K₂PuHfO₆ (Fm3̄m, cubic) | r2SCAN+U | sizes of spin moments (with spin-orbit coupling, Pu) 1.94 μB
La5CoPb3 (P63/mcm) | DFT-r2SCAN | sizes of spin moments (with spin-orbit coupling, Co) 1.11 μB
Cu₂AuF₆ (C2/c, monoclinic) | DFT-r2SCAN | sizes of spin moments (with spin-orbit coupling, Cu) 0.69 μB | sizes of spin moments (with spin-orbit coupling, Au) 0.49 μB
Ba₂LaHfO₆ (C2/m, monoclinic) | DFT-r2SCAN | sizes of spin moments (with spin-orbit coupling, O) 0.16 μB | net spin moment (with spin-orbit coupling) 0.97 μB per formula unit
YRhBi₂ (P4/nmm, tetragonal) | r2SCAN+rVV10 | sizes of spin moments (with spin-orbit coupling, Rh) 0.45 μB | net spin moment (with spin-orbit coupling) 0.48 μB per formula unit
Ba₂AcNpO₆ (P2₁/c, monoclinic) | r2SCAN+U | sizes of spin moments (with spin-orbit coupling, Np) 1.72 μB
NaTlCo2Cl6 (C2/c) | r2SCAN+U+rVV10 | sizes of spin moments (with spin-orbit coupling, Co) 2.56 μB
Ra₂ZnReO₆ (Fm3̄m, cubic) | DFT-r2SCAN | sizes of spin moments (with spin-orbit coupling, Re) 0.45 μB | net spin moment (with spin-orbit coupling) 0.96 μB per formula unit